First-principles data

1. Hf$_2$CrB$_6$ (P6/mmm): r2SCAN (remark: doubtful: it includes the strain energy of another functional's geometry) formation enthalpy -0.8 eV/atom
2. GaBi (P4/nmm): r2SCAN+rVV10 shortest Ga–Bi bond length 2.86 angstrom
3. bismuth indate (BiInO$_3$) (Pnma): r2SCAN shifted to the HSE06 gap RI (long-wavelength limit) 2.32, optical dielectric constant 5.37, refractive index at 589 nm 2.41, long-wavelength refractive-index anisotropy 0.042, Δn at 589 nm 0.043, Abbe coefficient 19
4. AgGaO2 (Pna21), holes: r2SCAN+SOC (remark: The undoped crystal's own electrons and holes change the coefficient by 10 μV/K or more up to 10¹⁹ per cm³ at 600 K and up to 10²⁰ at 900 K, and the second set's often at heavier doping and lower temperature too. Those values, of which some even have their sign reversed, hang on the gap, and on giving electrons and holes the same relaxation time. r2SCAN usually makes a gap too narrow. HSE06 gives these bands a gap of 1.78 eV; The holes are so heavy that they may hop rather than move in bands, which the calculation assumes) Seebeck coefficient at 300 K and a carrier concentration of 1e+18 cm⁻³ 781 μV/K, Seebeck coefficient at 300 K and a carrier concentration of 1e+19 cm⁻³ 583 μV/K, Seebeck coefficient at 300 K and a carrier concentration of 1e+20 cm⁻³ 385 μV/K, Seebeck coefficient at 300 K and a carrier concentration of 1e+21 cm⁻³ 188 μV/K
5. CoNiPd$_2$ (P4/mmm): r2SCAN R at λ = 450 nm 63 %, R at λ = 550 nm 67 %, R at λ = 633 nm 69 %, R at λ = 650 nm 69 %
6. C2H6O6P2Pu (P21/c): r2SCAN+rVV10 density of states effective mass for electrons 17 m0, effective DOS N$_c$ (T = 300 K) 1.7e+21 per cm³, energy separation to the next conduction band of the same spin 0.00 eV, energy separation to the opposite-spin conduction band minimum 0.97 eV, effective mass of a hole (m*$_h$) 12 m0, in-plane hole effective mass m*$_h$,∥ 8.2 m0
7. NiTiF$_6$ (R$\bar{3}$), (02$\bar{2}$1) facet: r2SCAN+U surface energy per unit area 0.6 J/m^2
8. ordered In$_{1.5}$Al$_{0.5}$S$_3$ (Cm): rVV10 hole conductivity effective mass (directional harmonic mean) 1.296 m0
9. gadolinium hafnate (Gd$_2$Hf$_2$O$_7$) (C2/m): r2SCAN C$_{44}$ 23.0 GPa, C$_{55}$ 47.3 GPa, C$_{66}$ 36.1 GPa, C$_{15}$ -17.5 GPa, C$_{25}$ 29.8 GPa, C$_{35}$ 2.5 GPa
10. RbLi₂(NH₂)₃ (#63): r2SCAN+rVV10 convex hull distance ΔE$_{hull}$ 10 meV atom⁻¹, cohesive energy (E$_{coh}$) 3.25 eV/atom, crystal density 2.04 g/cm³
11. Ba$_6$Hf$_5$TiO$_{18}$ (Amm2): HSE06 calculated band-gap energy (incl. SOC) 4.52 eV
12. Ba2UCmO6 (Fm-3m): r2SCAN+U N$_V$ (300 K) 4.1e+21 per cm³, energy separation to the next valence band of the same spin 0.00 eV, ΔE to VB top of opposite spin 1.44 eV